DFT results

RbTl2U3S8 in R3m by r2SCAN+rVV10 => hull distance 76 meV per atom, cohesion energy 4.83 eV per atom, electronic DOS g(E_F) 0.57 per eV per atom, Sommerfeld parameter γ from the bare DOS at E_F 18.9 mJ/(mol K²), ρ 5.52 g/cm^3, formation enthalpy with spin-orbit coupling -1.378 eV per atom
V2IrTe6(010) surface in #12, 5.9 Å film by PBEsol+DMFT => electronic specific-heat coefficient γ 13.734 mJ/(mol K²)
apatite-type Sr5(PO4)3F by r2SCAN => heat capacity at 50 K and constant volume 84 J/(mol K), heat capacity at 100 K and constant volume 195 J/(mol K), heat capacity at 200 K and constant volume 311 J/(mol K), heat capacity at 298 K and constant volume 376 J/(mol K), heat capacity at 600 K and constant volume 466 J/(mol K), heat capacity at 1000 K and constant volume 500 J/(mol K)
ZnSc4N3 in #194 by r2SCAN => hull distance 68 meV per atom, cohesion energy 5.66 eV per atom, electronic DOS g(E_F) 0.38 per eV per atom, Sommerfeld parameter γ from the bare DOS at E_F 7.20 mJ/(mol K²), ρ 4.39 g/cm^3
A15 Ta3Sn by r2SCAN => heat capacity at 50 K and constant volume 40.8 J/(mol K), heat capacity at 100 K and constant volume 75.2 J/(mol K), heat capacity at 200 K and constant volume 92.4 J/(mol K), heat capacity at 298 K and constant volume 96.4 J/(mol K), heat capacity at 600 K and constant volume 98.8 J/(mol K), heat capacity at 1000 K and constant volume 99.6 J/(mol K)
TiCr2Co9 in #123 by PBEsol+DMFT => electronic specific-heat coefficient γ 35.69 mJ/(mol K²)
La2NiIr in Cm by PBEsol+DMFT => electronic specific-heat coefficient γ 10.156 mJ/(mol K²)
MnSi2 in I4/mmm, (001) surface, 11.0 Å film by PBEsol+DMFT => electronic specific-heat coefficient γ 16.563 mJ/(mol K²)
CaCuIrO5 in #1 by r2SCAN => heat capacity at 50 K and constant volume 27.2 J/(mol K), heat capacity at 100 K and constant volume 68.8 J/(mol K), heat capacity at 200 K and constant volume 125.6 J/(mol K), heat capacity at 298 K and constant volume 156.0 J/(mol K), heat capacity at 600 K and constant volume 186.4 J/(mol K), heat capacity at 1000 K and constant volume 194.4 J/(mol K)
FeAl6 in #63 by r2SCAN+DMFT at 600 K with a fixed double counting => smaller of the magnetic-ion shares of the valence and conduction band edge states in DMFT, taken as 0 when no gap exists or a wide band sets it 0.00 %, electronic heat capacity coefficient by DMFT 5.39 mJ/(mol K²)
SrY7 in Fm-3m by r2SCAN => hull distance 155 meV per atom, cohesion energy 3.68 eV per atom, electronic DOS g(E_F) 0.87 per eV per atom, Sommerfeld parameter γ from the bare DOS at E_F 16.32 mJ/(mol K²), ρ 4.12 g/cm^3
CaFeGe2 in P21/m by r2SCAN => hull distance 100 meV per atom, cohesion energy 3.96 eV per atom, electronic DOS g(E_F) 0.31 per eV per atom, Sommerfeld parameter γ from the bare DOS at E_F 2.92 mJ/(mol K²), ρ 5.25 g/cm^3
Mn2CuAu9 in #123 by r2SCAN => hull distance 39 meV per atom, cohesion energy 3.57 eV per atom, electronic DOS g(E_F) 0.35 per eV per atom, Sommerfeld parameter γ from the bare DOS at E_F 10.0 mJ/(mol K²), ρ 16.08 g/cm^3, formation enthalpy with spin-orbit coupling -0.149 eV per atom
Ni5CuGeSi in #123, element: Ge by a learned potential, harmonic, on a structure that the potential relaxed and DFT didn't => edge ratio ν_high/ν_low of the lowest-lying vibrational band gap predicted by an ML potential (1 for a gapless spectrum) 1, MLIP zero-point energy E_ZPE 38.1 meV per atom, S_vib (298 K, MLIP) 223.2 J/(mol K), Ge phonon band center (MLIP) 169 cm^-1, one-dimensional root-mean-square displacement of germanium at 298 K (MLIP) 0.069 angstrom
Co2Al3 in #164, -2% biaxial strain in the (11-20) plane by PBEsol+DMFT => electronic specific-heat coefficient γ 12.645 mJ/(mol K²)
Pd3Au5 in P-6m2 by a learned potential, quasi-harmonic to first order, at constant pressure, on a structure that the potential relaxed and DFT didn't => heat capacity at constant pressure at 300 K by a learned potential 199.2 J/(mol K)
BiGaO3 in Pcca by r2SCAN => heat capacity at 50 K and constant volume 23.5 J/(mol K), heat capacity at 100 K and constant volume 49.5 J/(mol K), heat capacity at 200 K and constant volume 82.5 J/(mol K), heat capacity at 298 K and constant volume 99.5 J/(mol K), heat capacity at 600 K and constant volume 117.0 J/(mol K), heat capacity at 1000 K and constant volume 121.5 J/(mol K)
Sc4Co3Sb4 in Pm by r2SCAN => hull distance 98 meV per atom, cohesion energy 4.40 eV per atom, electronic DOS g(E_F) 0.31 per eV per atom, Sommerfeld parameter γ from the bare DOS at E_F 8.0 mJ/(mol K²), ρ 6.50 g/cm^3, formation enthalpy with spin-orbit coupling -0.716 eV per atom
PbBiO(PO4) in #2 by r2SCAN => vibrational entropy at 50 K 30.4 J/(mol K), vibrational entropy at 100 K 75.2 J/(mol K), vibrational entropy at 200 K 146.4 J/(mol K), vibrational entropy at 298 K 200.8 J/(mol K), vibrational entropy at 600 K 316.8 J/(mol K), vibrational entropy at 1000 K 412.0 J/(mol K)
AgPdCl2F4 in #2 by r2SCAN => hull distance 34 meV per atom, cohesion energy 2.73 eV per atom, electronic DOS g(E_F) 0.26 per eV per atom, Sommerfeld parameter γ from the bare DOS at E_F 4.96 mJ/(mol K²), ρ 4.69 g/cm^3
PtSnO4 in #109 by r2SCAN, harmonic, at constant volume => lattice specific heat at 298 K in the harmonic approximation (r2SCAN) 108.0 J/(mol K)
Y5Zn4In in #123 by r2SCAN => hull distance 9 meV per atom, cohesion energy 3.33 eV per atom, electronic DOS g(E_F) 0.84 per eV per atom, Sommerfeld parameter γ from the bare DOS at E_F 19.9 mJ/(mol K²), ρ 5.83 g/cm^3
MgMnSe2 in #160 by r2SCAN+rVV10 => vibrational entropy at 50 K 21.2 J/(mol K), vibrational entropy at 100 K 52.8 J/(mol K), vibrational entropy at 200 K 104.8 J/(mol K), vibrational entropy at 298 K 140.8 J/(mol K), vibrational entropy at 600 K 207.6 J/(mol K), vibrational entropy at 1000 K 258.0 J/(mol K)
Er2Ni2Sn in #127 by r2SCAN (remark: 4f levels left out) => hull distance 18 meV per atom, electronic DOS g(E_F) 0.54 per eV per atom, Sommerfeld parameter γ from the bare DOS at E_F 6.35 mJ/(mol K²), ρ 9.98 g/cm^3, formation enthalpy with spin-orbit coupling -0.621 eV per atom